Li4Be3(PO4)3I (space group P-43n) by r2SCAN -> unit cell volume 541.9 Å³, number of atoms in the cell 46, volume per atom 11.78 Å³
SrBeGeO4 (space group Cc) by r2SCAN -> volume of the unit cell (Z = 4) 355.9 Å³
CuHf3S6 (space group P-31m) by r2SCAN -> conventional cell volume 199.0 Å³, number of atoms in the cell 10
Mg2HgI4 (space group R-3m) by rVV10 -> cell volume (hexagonal axes) 742.9 Å³, number of formula units Z 3
C6H4CuN6O4 (space group C2/m) by r2SCAN+rVV10 -> volume of the conventional unit cell 981.1 Å³, number of atoms in the cell 84, volume per atom 11.68 Å³
KRh2Sb2 (space group I4/mmm) by r2SCAN+rVV10 -> volume of the conventional unit cell 245.6 Å³, number of atoms in the cell 10
SrAl2TiO6 (space group R32) by LAK -> unit cell volume (hexagonal axes, 30 atoms) 307.9 Å³, volume per atom 10.26 Å³
SnZnO2 (space group Cm) by LDA -> unit-cell volume 371.8 Å³, number of formula units Z 6, volume per atom 15.49 Å³
PdAsS (space group P213) by PBE -> unit cell volume 218.4 Å³, number of atoms in the cell 12
Sc8C3OS4 (space group R-3m) by r2SCAN -> conventional cell volume (hexagonal axes, Z = 3) 716.2 Å³
ScHfRuCo (space group F-43m) by LDA -> unit cell volume (16 atoms) 241.6 Å³
Fe6CoGe (space group R-3m) by r2SCAN -> volume of the conventional unit cell (hexagonal axes, Z = 3) 283.0 Å³